DFT results

Formula  Space group  Theory  Result
hexagonal CdPdSm  P$\bar{6}$2m  DFT (r2SCAN)  cell volume V 200.2 Å³; number of atoms in the cell 9
rhombohedral CdPbSe$_{2}$  R3m  rVV10  cell volume V (hexagonal axes) 375.7 Å³; number of atoms in the cell 12
rhombohedral ZrYS$_{2}$  R$\bar{3}$m  DFT (PBE)  cell volume V (hexagonal axes, 12 atoms) 232.5 Å³
Sb4Se3  R-3m  r²SCAN+rVV10  cell volume V (hexagonal axes, 42 atoms) 1195 Å³
trigonal Ga$_{3}$InP$_{3}$As  P3m1  DFT (r2SCAN)  cell volume V (8 atoms) 179.0 Å³
rhombohedral Zn$_{2}$SiO$_{4}$  R$\bar{3}$  DFT (r2SCAN)  cell volume V (hexagonal axes) 1564 Å³; number of formula units Z 18
trigonal Mg$_{2}$Sb$_{3}$B$_{4}$F$_{25}$  P3  r²SCAN+rVV10  cell volume V 425.7 Å³; number of atoms in the cell 34
rhombohedral SnAl$_{2}$SrO$_{6}$  R32  rigid-ion Morse (force field)  cell volume V (hexagonal axes) 315.4 Å³; number of formula units Z 3; volume per atom 10.51 Å³
Rb2KFeF6  Fm-3m  PBE+U  cell volume V (Z = 4) 736.4 Å³
cubic Zr$_{3}$N$_{4}$  -  OFR2  cell volume V (28 atoms) 305.5 Å³; volume per atom 10.91 Å³
rock-salt MgS  -  r²SCAN+rVV10  cell volume V (8 atoms) 139.8 Å³
rhombohedral Ga$_{4}$PAs$_{2}$Sb  R3m  PET-OMAD-S (machine-learned potential)  cell volume V (hexagonal axes, 24 atoms) 561.2 Å³; volume per atom 23.38 Å³
monoclinic PtHfS$_{4}$  P2/m  rev-vdW-DF2  cell volume V (Z = 1) 121.9 Å³; volume per atom 20.31 Å³
monoclinic ZnMgLi$_{2}$Na$_{2}$Te$_{4}$  Cm  PBE0  cell volume V 545.8 Å³; number of formula units Z 2; volume per atom 27.29 Å³
monoclinic InSc$_{2}$N$_{3}$  C2/m  DFT (PBEsol)  cell volume V (Z = 4) 279.1 Å³
orthorhombic Au$_{3}$SF$_{2}$  Immm  DFT (r2SCAN)  cell volume V 204.3 Å³; number of formula units Z 2; volume per atom 17.03 Å³